DFT results

formula, space group, case, method, BE relative to EF [eV], binding energy shift ΔEB [eV], initial-state CLS [eV], screening contribution to the core-level shift [eV]
orthorhombic Sr2Cu2O5, #55, "Sr 3d core level, reference: strontium, in space group 225", r²SCAN, 130.53, -3.67, -4.79, 1.11
orthorhombic Au3In, #59, "Au 4f core level, reference: gold, in space group 225", r²SCAN, 84.31, 0.31, 0.23, 0.08